Calculated properties

formula  symmetry  case  theory  result  observed
Ra₂CdB₆O₁₂  R3̄, rhombohedral  -  r2SCAN shifted to the HSE06 gap  n(0) 1.68; ε∞ 2.84; 589 nm refractive index 1.70; static electronic birefringence 0.078; Δn at 589 nm 0.082; Abbe number Vd 67  -
Li₂PdO₂  Immm, orthorhombic  -  HSE06  computed direct band gap 3.79 eV; ρ 4.93 g cm⁻³; decomposition energy ΔEd (compound minus competing phases) -96 meV/atom  density 4.85 g/cm³ (Li2CuO2 type, single crystal, X-ray density, single-crystal X-ray diffraction)
V₂GaC  P6₃/mmc, hexagonal  -  rMS-RPBEl  mean atomic volume 12 Å^3/atom  -
Ti4GeN2  Cmcm  -  Meep, on r2SCAN  polarization extinction ratio (PER) of the wire grid at 248 nm 31.8 dB; TM transmittance of the wire-grid polarizer at 248 nm 44 %  -
Ga₂TeS₂  I4₁md, tetragonal  at a temperature of 600 K  r2SCAN+rVV10  cubic force at classical thermal amplitudes (% of harmonic) 25; 4ph percentage of the scattering rate of heat-carrying modes 17; tunnelling contribution as a percentage of thermal conductivity 5  -
Rb2ZnSnTe4  I-42m  -  HSE06  computed direct band gap 1.81 eV; computed energy gap including spin-orbit interaction 1.19 eV; computed minimum vertical band gap in the presence of SOC 1.80 eV  -
NaUCl5  C2/c  -  r2SCAN+U  effective mass of holes at 12° to the a-axis 31 mₑ; effective hole mass parallel to b 38 mₑ  -
NaSr₄B₃N₆  Im3̄m, cubic  -  r2SCAN  frequency of the uppermost N NQR line 0.418 MHz  -